1. orthorhombic BaZn2O3 (Immm): self-consistent phonons (a learned potential corrected by r2SCAN, on DFT's structure as the potential relaxed it when warm) S_vib (600 K, SCPH, r2SCAN-corrected MLIP) 250.8 J/(mol K), vibrational free energy at 600 K from SCPH with an r2SCAN-corrected potential -99.7 meV per atom, volume at 600 K from SCPH with an r2SCAN-corrected machine-learned potential 13.63 Å³ per atom, anharmonicity measure σ at 600 K from SCPH with an r2SCAN-corrected potential 0.383
2. hexagonal PrCd3P3 (P63/mmc), temperature: 600: self-consistent phonons (a learned potential corrected by r2SCAN, on DFT's structure as the potential relaxed it when warm) S_vib (600 K, SCPH, r2SCAN-corrected MLIP) 378.0 J/(mol K), lowest temperature of dynamical stability from SCPH with an r2SCAN-corrected MLIP 0.0 K, anharmonicity measure σ^A at 600 K without zero-point motion (SCPH, r2SCAN-corrected potential) 0.36